Computed values

r2SCAN gives Al<sub>4</sub>CO<sub>4</sub>(110) surface (Cmc2<sub>1</sub>, #36) (Al-terminated, with Al and CO<sub>2</sub> beneath) a calculated E<sub>gap</sub> at the surface of 0.38 eV. r2SCAN predicts that GaO<sub>9</sub>P<sub>3</sub>(010) surface (P2<sub>1</sub>/c, #14) (O-terminated, with PO beneath) has a calculated E<sub>gap</sub> at the surface of 5.08 eV. r2SCAN predicts that BKN<sub>2</sub>Na<sub>2</sub>(110) surface (I4/mmm, #139) (terminated by half a plane of Na, with KBN<sub>2</sub> beneath) has a calculated E<sub>gap</sub> at the surface of 1.10 eV. r2SCAN+U predicts that B<sub>6</sub>Co<sub>4</sub>O<sub>13</sub>(110) surface (I-43m, #217) (terminated by half a plane of B, with 2 O beneath) has a calculated E<sub>gap</sub> at the surface of 3.00 eV. r2SCAN+rVV10 predicts that Al<sub>2</sub>As<sub>6</sub>Sr<sub>5</sub>(041) surface (Pbam, #55) (Al-terminated, with As beneath) has a calculated E<sub>gap</sub> at the surface of 0.00 eV. r2SCAN predicts that Cu<sub>2</sub>O(101) surface (I4<sub>1</sub>/amd, #141) (Cu-terminated, with Cu and O beneath) has a calculated E<sub>gap</sub> at the surface of 0.20 eV. r2SCAN gives the (110) surface of Rb2B12H12 (Fm-3) (ending in H (out of B2H3) over 2 H, B, B2H2 (out of B2H3) and B2H) a calculated E<sub>gap</sub> at the surface of 5.67 eV. r2SCAN+rVV10 gives PtRb<sub>2</sub>S<sub>2</sub>(010) surface (Immm, #71) (S-terminated, with Rb<sub>2</sub>Pt beneath) a calculated E<sub>gap</sub> at the surface of 0.80 eV. r2SCAN predicts that the (10-10) surface of LiPdGaF6 (P-31c) (ending in LiF2 (out of LiGaF4) over GaF2 (out of LiGaF4) and Pd2F4) has a calculated E<sub>gap</sub> at the surface of 1.60 eV. r2SCAN+U gives Ba<sub>3</sub>Fe<sub>2</sub>O<sub>9</sub>W(10-10) surface (P6<sub>3</sub>mc, #186) (terminated by BaO (out of Ba<sub>2</sub>FeWO<sub>2</sub>), with 2 O, BaFeWO (out of Ba<sub>2</sub>FeWO<sub>2</sub>) and 4 O beneath) a calculated E<sub>gap</sub> at the surface of 2.40 eV. r2SCAN+rVV10 predicts that O<sub>3</sub>S(100) surface (P2<sub>1</sub>/c, #14) (terminated by half a plane of O, with half a plane of S, half a plane of O, half a plane of S, half a plane of O and 2 O beneath) has a calculated E<sub>gap</sub> at the surface of 6.12 eV. r2SCAN predicts that Cl<sub>4</sub>Na<sub>2</sub>Pd(101) surface (P4/ncc, #130) (Cl-terminated, with Cl beneath) has a calculated E<sub>gap</sub> at the surface of 1.46 eV. r2SCAN predicts that F<sub>8</sub>RhSr<sub>2</sub>(20-1) surface (C2/m, #12) (F-terminated, with F and Sr beneath) has a calculated E<sub>gap</sub> at the surface of 0.13 eV. r2SCAN+U+rVV10 predicts that Br<sub>9</sub>Cr<sub>2</sub>Cs<sub>3</sub>(10-11) surface (P6<sub>3</sub>/mmc, #194) (Br-terminated, with Cs beneath) has a calculated E<sub>gap</sub> at the surface of 1.65 eV. r2SCAN+rVV10 gives BiInS<sub>3</sub>(001) surface (P2<sub>1</sub>/m, #11) (S-terminated, with Bi beneath) a calculated E<sub>gap</sub> at the surface of 1.58 eV. r2SCAN+rVV10 predicts that Bi<sub>3</sub>S<sub>6</sub>Sb(10-2) surface (P2<sub>1</sub>/m, #11) (S-terminated, with SbS beneath) has a calculated E<sub>gap</sub> at the surface of 0.88 eV. r2SCAN predicts that Bi<sub>2</sub>MgO<sub>4</sub>(001) surface (C2/m, #12) (O-terminated, with Bi beneath) has a calculated E<sub>gap</sub> at the surface of 2.57 eV. r2SCAN predicts that the (001) surface of NdOCl (P4/nmm) (ending in Cl over Nd) (remark: 4f levels left out) has a calculated E<sub>gap</sub> at the surface of 5.19 eV.